Simulation summary

We ran DFT-r2SCAN on V6Mo5Pd (Immm) and found that its ε$_2$^inter(3 eV) is 24 and its ε$_2$^inter(5 eV) is 12. When tetragonal Ge$_2$IrLaRu (I$\bar{4}$m2) is calculated with DFT-r2SCAN, the ε$_2$^inter(0.5 eV) is 19, the ε$_2$^inter(0.75 eV) is 21, the ε$_2$^inter(1 eV) is 20, the ε$_2$^inter(1.25 eV) is 13, the ε$_2$^inter(1.5 eV) is 13 and the ε$_2$^inter(2 eV) is 15. We ran DFT-r2SCAN on orthorhombic PdPt$_5$Zn$_2$ (Pbam) and found that its ε$_2$^inter(3 eV) is 13 and its ε$_2$^inter(5 eV) is 4.8. When tetragonal B$_2$GeTa$_4$W (I4/mcm) is calculated with DFT-r2SCAN, the ε$_2$^inter(3 eV) is 15 and the ε$_2$^inter(5 eV) is 12. We ran DFT-r2SCAN on orthorhombic NiScTi (Pnma) and found that its ε$_2$^inter(0.5 eV) is 42, its ε$_2$^inter(0.75 eV) is 31, its ε$_2$^inter(1 eV) is 30, its ε$_2$^inter(1.25 eV) is 31, its ε$_2$^inter(1.5 eV) is 26 and its ε$_2$^inter(2 eV) is 17. When Zr4RhPd (Cmmm) is calculated with DFT-r2SCAN, the ε$_2$^inter(3 eV) is 14 and the ε$_2$^inter(5 eV) is 12. When trigonal IrLa$_2$Pt (P$\bar{3}$m1) is calculated with DFT-r2SCAN, the ε$_2$^inter(0.5 eV) is 19, the ε$_2$^inter(0.75 eV) is 21, the ε$_2$^inter(1 eV) is 20, the ε$_2$^inter(1.25 eV) is 20, the ε$_2$^inter(1.5 eV) is 16 and the ε$_2$^inter(2 eV) is 7.1. When monoclinic Bi$_2$In$_2$Sn (C2/m) is calculated with r2SCAN+rVV10, the ε$_2$^inter(3 eV) is 13 and the ε$_2$^inter(5 eV) is 2.4. When orthorhombic NNb$_3$Rh (Cmcm) is calculated with DFT-r2SCAN, the ε$_2$^inter(0.5 eV) is 106, the ε$_2$^inter(0.75 eV) is 63, the ε$_2$^inter(1 eV) is 48, the ε$_2$^inter(1.25 eV) is 42, the ε$_2$^inter(1.5 eV) is 36 and the ε$_2$^inter(2 eV) is 27. When triclinic CsSbTl (P$\bar{1}$) is calculated with r2SCAN+rVV10, the ε$_2$^inter(0.5 eV) is 2.9, the ε$_2$^inter(0.75 eV) is 6.8, the ε$_2$^inter(1 eV) is 11, the ε$_2$^inter(1.25 eV) is 7.7, the ε$_2$^inter(1.5 eV) is 5.4 and the ε$_2$^inter(2 eV) is 5.4. When rhombohedral CuLi$_6$Pt$_2$ (R$\bar{3}$m) is calculated with DFT-r2SCAN, the ε$_2$^inter(3 eV) is 11 and the ε$_2$^inter(5 eV) is 3.0. When tetragonal AgHfNb (P4/nmm) is calculated with DFT-r2SCAN, the ε$_2$^inter(3 eV) is 16 and the ε$_2$^inter(5 eV) is 9.6.